MgPt2Zn2Ga2 [R-3m]
functional: r2SCAN
elastic constant (C11): 230 GPa
elastic constant (C12): 143 GPa
elastic constant (C13): 54.7 GPa
elastic constant (C33): 196 GPa
elastic constant (C44): 26.8 GPa
elastic constant (C14): -9.9 GPa

NiGa(BO3)2 [P-1]
functional: r2SCAN+U
electron mass (at 12° from [110]): 0.91 m_e
electron mass (at 20° from [01−1]): 4.6 m_e
electron mass (at 26° from the normal to the ac plane): 18 m_e

CdGeN2 [I-42d]
functional: r2SCAN+SOC
remark: The undoped crystal's own electrons and holes change the coefficient by 10 μV/K or more up to 10¹⁸ per cm³ at 900 K, and the second set's often at heavier doping and lower temperature too. Those values hang on the gap, and on giving electrons and holes the same relaxation time. r2SCAN usually makes a gap too narrow. HSE06 gives these bands a gap of 2.03 eV
undoped Seebeck coefficient with scattering by density of states (900 K): -608 μV/K

Ni2TaAl [Fm-3m]
functional: r2SCAN
interband ε2 (3 eV): 14
interband ε2 (5 eV): 10

KBrF6 [R-3m], Cs_K center, 1 in every 8 substituted
functional: r2SCAN+D3(BJ)
substitution energy: 0.0 eV

HfNb5C6 [C2/m]
functional: r2SCAN
colour CIELAB (L*): 68
colour CIELAB (a*): 7
colour CIELAB (b*): 7
colour CIELAB (C*): 10

In5P4Sb [I-4]
functional: r2SCAN+D4
volume: 27 Å³ per atom

Zr3Rh4Ni [P4/mmm]
functional: PBEsol
volume: 16 Å³ per atom